NaY3S3TeSe [P-6]; SevenNet-0 (machine-learned potential); volume of the unit cell: 355.4 Å³; number of formula units Z: 1
TiW8 [I4/mmm]; PET-OMAD-S (machine-learned potential); unit-cell volume (18 atoms): 282.0 Å³
SrMgAsF [P4/nmm]; r2SCAN+rVV10; unit cell volume: 163.8 Å³; number of formula units Z: 2; volume per atom: 20.47 Å³
BiSbS [P3m1]; r2SCAN+rVV10; unit cell volume (Z = 3): 258.3 Å³; volume per atom: 28.70 Å³
PdRu2Si3 [P4mm]; SevenNet-l3i5 (machine-learned potential); unit cell volume: 165.7 Å³; number of formula units Z: 2; volume per atom: 13.81 Å³
Ni2TlS2 [I4/mmm]; GGA-PBEsol; volume of the conventional unit cell: 173.3 Å³; number of atoms in the cell: 10
BiIrWO6 [Pna2_1]; r²SCAN; unit-cell volume: 454.0 Å³; number of atoms in the cell: 36
KTlO2 [R3m]; SOGGA; volume of the conventional unit cell (hexagonal axes): 187.9 Å³; number of atoms in the cell: 12; volume per atom: 15.65 Å³
NaY11Zr3TcO24 [P1]; r2SCANh; conventional cell volume: 579.6 Å³; number of atoms in the cell: 40
CaNi4O8 [R-3m]; r²SCAN; cell volume V (hexagonal axes): 464.8 Å³; number of atoms in the cell: 39
Ba2LuBiO6 [R-3]; r2SCANh; volume of the conventional unit cell (hexagonal axes): 461.1 Å³; number of atoms in the cell: 30; volume per atom: 15.37 Å³
Sr2RuAlO6 [Fm-3m]; GGA-PBEsol (remark: not the ground state); volume of the conventional unit cell (40 atoms): 451.7 Å³; volume per atom: 11.29 Å³
ordered Si0.75Ge0.25 [P-4m2]; GGA-PBE; cell volume (4 atoms): 84.80 Å³
Cu2CdSnO4 [P312]; MACE-MPA-0 (machine-learned potential); cell volume: 349.3 Å³; number of formula units Z: 3
MnRuAs4 [P2/m]; r²SCAN; unit cell volume (Z = 1): 103.5 Å³
K2GeSnBi2 [P3m1]; r²SCAN; volume of the unit cell: 218.9 Å³; number of formula units Z: 1
hexagonal PtPb; GGA-PBEsol; cell volume: 87.67 Å³; number of formula units Z: 2; volume per atom: 21.92 Å³
HgMoO4 [C2/c]; GGA-PBEsol; unit cell volume (24 atoms): 326.8 Å³; volume per atom: 13.62 Å³
Ba2Pt2BBr2 [I4/mmm]; r²SCAN; conventional cell volume: 366.1 Å³; number of formula units Z: 2
PdSe [P42/m]; GGA-PBEsol; volume of the unit cell: 312.4 Å³; number of formula units Z: 8
Sr2Ag9In3 [Cmcm]; r²SCAN; unit cell volume (56 atoms): 1217 Å³; volume per atom: 21.73 Å³
Sr2SnS3F2 [Pnma]; revPBE+D3; volume of the conventional unit cell (Z = 4): 661.8 Å³
InSe [C2/m]; PET-OMat-S+D3(BJ) (machine-learned potential); cell volume: 695.1 Å³; number of atoms in the cell: 24
KHg2NbMo2Te2Se4 [Cmcm]; r2SCAN+rVV10; volume of the conventional unit cell: 1164 Å³; number of formula units Z: 4; volume per atom: 24.26 Å³
Ba3In4Ge2 [C2/m]; PET-OMat-S (machine-learned potential); unit cell volume (18 atoms): 588.9 Å³
ScCu4Cd [F-43m]; r²SCAN; cell volume V (Z = 4): 341.9 Å³
ordered GeTe0.875S0.125 [P-1]; r2SCAN+D4; conventional cell volume (32 atoms): 895.4 Å³; volume per atom: 27.98 Å³
CoNi2Sb6 [P-31m]; r²SCAN; unit cell volume (Z = 1): 187.0 Å³; volume per atom: 20.78 Å³
Zr2TaRu6Sn3 [Cmmm]; GGA-PBEsol; unit cell volume: 392.5 Å³; number of formula units Z: 2
InTa3Bi5 [P6/mmm]; r²SCAN; cell volume: 264.1 Å³; number of formula units Z: 1
Mg3InSb5Se6S6 [Cm]; r2SCANh; unit cell volume (42 atoms): 1155 Å³; volume per atom: 27.51 Å³
LaCoNiB2 [I-4m2]; r²SCAN; volume of the conventional unit cell: 131.9 Å³; number of formula units Z: 2; volume per atom: 13.19 Å³